Computed values

When strontium phosphate in Cmce, No. 64 is calculated with r2SCAN shifted to the HSE06 gap, the long-wavelength index of refraction is 1.62, the optical permittivity ε_opt is 2.64, the refractive index n (λ = 589 nm) is 1.64, the long-wavelength birefringence is 0.019, the optical anisotropy Δn (589 nm) is 0.020 and the Abbe number is 73.
We ran HSE06 on a learned potential's paths on gadolinium diffusion via vacancies in cubic gadolinium oxide (ion charge: 3, path: the easiest) and found that its migration barrier Em is 2.36 eV.